Q: What does PET-OMat-S (machine-learned potential) give for molybdenum zirconium carbide (MoZr2C3) in P3m1?
A: The volume of the unit cell is 90.89 Å³ and the number of atoms in the cell is 6.

Task: estimate the SCAN result for zirconium titanate (ZrTiO4) in I-4m2.
Answer: volume of the unit cell (12 atoms) 154.4 Å³

Q: What does r²SCAN give for magnesium rhodium cobalt carbide (MgRh2CoC) in P4/mmm?
A: The volume of the unit cell (Z = 1) is 61.76 Å³.

Q: What does SCAN give for K3SmAs2S8 in C2/c?
A: The volume of the unit cell is 1555 Å³, the number of formula units Z is 4 and the volume per atom is 27.77 Å³.

Task: estimate the GGA-PBEsol result for Hf2CO in I41/amd.
Answer: volume of the unit cell 190.9 Å³, number of atoms in the cell 16 and volume per atom 11.93 Å³

Task: estimate the r²SCAN result for strontium zinc antimonide (SrZnSb2) in P4/nmm.
Answer: volume of the unit cell 223.9 Å³ and number of atoms in the cell 8

Q: What does GGA-PBE give for Ba2SnPbHf4O12 in Pmm2?
A: The volume of the unit cell is 293.5 Å³, the number of formula units Z is 1 and the volume per atom is 14.68 Å³.

Task: estimate the PET-OMat-S (machine-learned potential) result for silver gold selenide (Ag3AuSe2) in R32.
Answer: volume of the unit cell (hexagonal axes, 18 atoms) 480.9 Å³

Q: What does optB86b-vdW give for intermetallic HfNb4 in C2/m?
A: The volume of the unit cell (Z = 2) is 186.4 Å³ and the volume per atom is 18.64 Å³.

Task: estimate the r²SCAN result for scandium molybdenum carbide (ScMoC2) in P63/mmc.
Answer: volume of the unit cell (Z = 2) 92.40 Å³

Q: What does SevenNet-l3i5 (machine-learned potential) give for gold silicide (Au5Si) in C2/m?
A: The volume of the unit cell (12 atoms) is 214.8 Å³.

Q: What does PBE+D3(BJ) give for WReSe3Te in Imm2?
A: The volume of the unit cell is 506.6 Å³ and the number of atoms in the cell is 24.

Q: What does r2SCANh give for cadmium aluminum bismuth telluride (CdAlBiTe) in Pca21?
A: The volume of the unit cell (Z = 4) is 532.3 Å³ and the volume per atom is 33.27 Å³.

Q: What does r²SCAN give for calcium titanium niobium oxide (Ca2TiNbO6) in R3?
A: The volume of the unit cell (hexagonal axes, 30 atoms) is 381.3 Å³ and the volume per atom is 12.71 Å³.

Task: estimate the MACE-MPA-0 (machine-learned potential) result for stishovite (silicon dioxide) in P42/mnm.
Answer: volume of the unit cell (Z = 2) 48.73 Å³

Q: What does MACE-MPA-0 (machine-learned potential) give for intermetallic Ca5Ga4Sn in P4/mmm?
A: The volume of the unit cell is 254.4 Å³ and the number of atoms in the cell is 10.